compound  symmetry  method  result
Mg<sub>2</sub>SSe  P3m1, No. 156  PBE+D3(BJ)  cell volume V (4 atoms) 95.92 Å³; volume per atom 23.98 Å³
gallium aluminum arsenide (Ga<sub>2</sub>AlAs<sub>3</sub>)  P31m, No. 157  DFT-LDA  volume of the conventional unit cell (Z = 2) 266.1 Å³
Na2TlCl5  Cmcm  HSEsol  cell volume V 930.2 Å³; number of formula units Z 4
MoReS3Se  Pm  PBE+D3(BJ)  unit cell volume 211.5 Å³; number of atoms in the cell 12; volume per atom 17.62 Å³
Hf4NH5  R-3m  r²SCAN  unit cell volume (hexagonal axes, Z = 6) 597.6 Å³
iridium germanide (IrGe)  Pnma, No. 62  r²SCAN  unit cell volume (8 atoms) 125.4 Å³; volume per atom 15.68 Å³
Mg2SiO4  Pbam  rigid-ion Morse (force field)  unit cell volume 131.1 Å³; number of formula units Z 2
MgCdSi<sub>2</sub>Sb<sub>3</sub>As  P1, No. 1  GGA-PBEsol  unit-cell volume 224.6 Å³; number of formula units Z 1
Ag<sub>2</sub>AlGaS<sub>2</sub>Te<sub>2</sub>  P1, No. 1  rev-vdW-DF2  conventional cell volume (8 atoms) 210.0 Å³
MgZnS2  R-3m  GGA-PBEsol  volume of the unit cell (hexagonal axes) 269.7 Å³; number of formula units Z 3; volume per atom 22.47 Å³
intermetallic Sc<sub>3</sub>Pd<sub>4</sub>Zn<sub>2</sub>  C2/m, No. 12  r²SCAN+rVV10  conventional cell volume (18 atoms) 298.8 Å³
intermetallic LaNi<sub>4</sub>In<sub>6</sub>  I-42m, No. 121  GGA-PBEsol  unit cell volume (Z = 2) 421.2 Å³; volume per atom 19.14 Å³
strontium ruthenium oxide (SrRu<sub>2</sub>O<sub>8</sub>)  R-3, No. 148  r²SCAN  unit cell volume (hexagonal axes) 524.0 Å³; number of formula units Z 3
scandium titanium nickel silicide (ScTiNiSi<sub>2</sub>)  C2/m, No. 12  r²SCAN  volume of the conventional unit cell (20 atoms) 298.4 Å³
A15 V<sub>3</sub>Ir  -  revPBE  unit cell volume 110.8 Å³; number of atoms in the cell 8
ZnCd<sub>4</sub>SSe<sub>4</sub>  Imm2, No. 44  Stillinger-Weber (force field)  volume of the unit cell 520.7 Å³; number of atoms in the cell 20
Rh3Cd2Sb  P-3m1  SevenNet-l3i5 (machine-learned potential)  unit cell volume 101.7 Å³; number of formula units Z 1
lanthanum lutetium nitride (LaLuN<sub>2</sub>)  P4/mmm, No. 123  r²SCAN  unit-cell volume (4 atoms) 64.74 Å³
InB<sub>7</sub>N<sub>8</sub>  Cmm2, No. 35  rev-vdW-DF2  unit cell volume (32 atoms) 312.6 Å³
Ga3AlO6  Cm  GFN1-xTB (tight binding)  unit cell volume 221.1 Å³; number of atoms in the cell 20
Cs<sub>2</sub>HgOH  P2<sub>1</sub>/m, No. 11  r²SCAN+rVV10  volume of the unit cell 321.1 Å³; number of formula units Z 2
barium calcium zirconium oxide (BaCaZr<sub>2</sub>O<sub>6</sub>)  Imm2, No. 44  r²SCAN+D3(BJ)  cell volume 277.2 Å³; number of formula units Z 2; volume per atom 13.86 Å³
tetragonal silver indium disulfide  -  r²SCAN+rVV10  volume of the conventional unit cell (Z = 4) 387.8 Å³
molybdenum cobalt nickel silicide (MoCoNi<sub>2</sub>Si<sub>5</sub>)  Imm2, No. 44  PET-OMat-S (machine-learned potential)  volume of the conventional unit cell (Z = 2) 245.4 Å³; volume per atom 13.63 Å³